With r²SCAN+rVV10, we obtain for orthorhombic Cs$_2$ZrBi$_2$ (Ibam) an E$_f$ of -0.52 eV atom⁻¹. With SCAN+rVV10, we obtain for monoclinic SnPb$_5$SeTe$_5$ (Pm) (remark: doubtful: it includes the strain energy of another functional's geometry) an E$_f$ of -0.37 eV atom⁻¹. Calculations on trigonal RbRhIO$_6$ (P312) with r²SCAN yield an E$_f$ of -0.83 eV atom⁻¹. Calculations on monoclinic Ag$_3$Br$_3$Cl$_2$ (Cm) with r²SCAN+rVV10 yield an E$_f$ of -0.43 eV atom⁻¹. With rev-vdW-DF2, we obtain for MnSe2 (P-3m1) an E$_f$ of -0.46 eV atom⁻¹. Experiment gives MnSe2 (Pa-3) a formation enthalpy of -180.5 kJ/mol, or -0.6236 eV/atom (single crystal, 298.15 K, recalculated from 630-760 K with estimated heat capacity, emf). Calculations on Y2MgZn2 (Cmmm) with r²SCAN yield an E$_f$ of -0.31 eV atom⁻¹. With r²SCAN, we obtain for monoclinic Au$_6$InAl (C2/m) an E$_f$ of -0.15 eV atom⁻¹. Calculations on orthorhombic SrMg$_2$AsP (Cmme) (2/2 superlattice) with PET-MAD-S 1.6 (machine-learned potential) yield an E$_f$ of -1.03 eV atom⁻¹. With r²SCAN, we obtain for rhombohedral RhPt$_4$ (R$\bar{3}$m) an E$_f$ of -0.01 eV atom⁻¹. With r²SCAN, we obtain for PtPdCuGa (P4mm) an E$_f$ of -0.45 eV atom⁻¹. Calculations on trigonal YCu$_8$Zn$_3$ (P3m1) with r²SCAN yield an E$_f$ of -0.07 eV atom⁻¹. Calculations on CuMnPa2O8 (P1) with r²SCAN yield an E$_f$ of -2.80 eV atom⁻¹.